Calculated properties

3R-MoSe2 [R3m] by PET-OMAD-S+D3(BJ) (machine-learned potential) → cell volume V (hexagonal axes, Z = 3) 167.3 Å³
Si3CGe2 [P3m1] by GFN1-xTB (tight binding) → unit cell volume 113.3 Å³, number of formula units Z 1
Ti7Mn2 [C2/m] by DFT-r2SCAN → unit cell volume 278.0 Å³, number of formula units Z 2, volume per atom 15.45 Å³
ordered Hf₀.₂₅Zr₀.₇₅O₂ [I4̄2m, no. 121] by SevenNet-0 (machine-learned potential) → cell volume (24 atoms) 279.2 Å³
TaMnGa₄Al₂ [P4/nmm, no. 129] by DFT-r2SCAN → unit cell volume (16 atoms) 265.0 Å³
Ag₂AlGaSe₄ [I4̄, no. 82] by PET-MAD-S 1.6+D3(BJ) (machine-learned potential) → unit-cell volume 388.4 Å³, number of formula units Z 2, volume per atom 24.27 Å³
Ni2In3Au5Ag2 [Imm2] by PET-OMat-S (machine-learned potential) → unit cell volume 424.8 Å³, number of atoms in the cell 24, volume per atom 17.70 Å³
rutile tin dioxide by r2SCAN+D4 → volume of the conventional unit cell (6 atoms) 72.06 Å³
Ca₂Cu₂Sn [C2/c, no. 15] by DFT-r2SCAN → unit cell volume (20 atoms) 437.4 Å³
AgAlSn [F4̄3m, no. 216] by DFT-r2SCAN → unit cell volume (Z = 4) 262.5 Å³, volume per atom 21.88 Å³
SrCa2SnO [P4/mmm] by DFT-r2SCAN → unit-cell volume (Z = 1) 120.3 Å³
BaCa8As6 [R-3] by DFT-r2SCAN → volume of the conventional unit cell (hexagonal axes, 45 atoms) 1353 Å³
B2 HfRu [Pm-3m] by r2SCAN+D4 → volume of the conventional unit cell (Z = 1) 33.56 Å³
CaPb₃ [Pm3̄m, no. 221] by DFT (LDA) → cell volume (Z = 1) 110.0 Å³
WRuB [Pnma] by DFT-r2SCAN → unit-cell volume 140.2 Å³, number of atoms in the cell 12
MnCo₃ [R3̄m, no. 166] by DFT-PBEsol → volume of the conventional unit cell (hexagonal axes, 12 atoms) 130.8 Å³